Calculations on orthorhombic SrPdIn (Pbcm) with r2SCAN yield a mean Bader charge (Sr) of 1.32 e, a mean Bader charge (Pd) of -1.17 e and a mean Bader charge (In) of -0.15 e.
With r²SCAN+rVV10, we obtain for TlSe-type InGaTe₂ (I4/mcm) a mean Bader charge (In) of 0.54 e, a mean Bader charge (Ga) of 0.69 e and a mean Bader charge (Te) of -0.61 e.
With r2SCAN, we obtain for monoclinic LaYPd (P2₁/c) a mean Bader charge (La) of 1.00 e, a mean Bader charge (Y) of 0.95 e and a mean Bader charge (Pd) of -1.95 e.
With r2SCAN, we obtain for Mg3Pt4Si2 (C2/m) a mean Bader charge (Mg) of 1.64 e, a mean Bader charge (Pt) of -1.82 e and a mean Bader charge (Si) of 1.18 e.
With r²SCAN+rVV10, we obtain for WMoSe2S2 (P-6m2) a mean Bader charge (W) of 1.15 e, a mean Bader charge (Mo) of 1.33 e, a mean Bader charge (Se) of -0.56 e and a mean Bader charge (S) of -0.68 e.
Calculations on tetragonal BaAl₃Ge (I4mm) with r2SCAN yield a mean Bader charge (Ba) of 1.16 e, a mean Bader charge (Al) of 0.28 e and a mean Bader charge (Ge) of -2.00 e.
With r2SCAN, we obtain for Ba5Ga3Al2Sn (P-6m2) a mean Bader charge (Ba) of 1.10 e, a mean Bader charge (Ga) of -1.14 e, a mean Bader charge (Al) of 0.08 e and a mean Bader charge (Sn) of -2.20 e.
With r2SCAN, we obtain for orthorhombic CaZnH₄ (Cmcm) a mean Bader charge (Ca) of 1.54 e, a mean Bader charge (Zn) of 0.68 e and a mean Bader charge (H) of -0.55 e.
With r2SCAN, we obtain for rhombohedral Rb₂MnIr₃O₁₂ (R3̄m) a mean Bader charge (Rb) of 0.91 e, a mean Bader charge (Mn) of 2.03 e, a mean Bader charge (Ir) of 2.31 e and a mean Bader charge (O) of -0.90 e.
With r2SCAN, we obtain for cubic SrRuZn₃ (Pm3̄m) a mean Bader charge (Sr) of 1.45 e, a mean Bader charge (Ru) of -0.97 e and a mean Bader charge (Zn) of -0.16 e.
Calculations on monoclinic Ba₂Ga₅Sn₃ (C2/c) with r2SCAN yield a mean Bader charge (Ba) of 1.28 e, a mean Bader charge (Ga) of -0.26 e and a mean Bader charge (Sn) of -0.42 e.
Calculations on Rb4IrO5 (I4) with r2SCAN yield a mean Bader charge (Rb) of 0.84 e, a mean Bader charge (Ir) of 2.06 e and a mean Bader charge (O) of -1.08 e.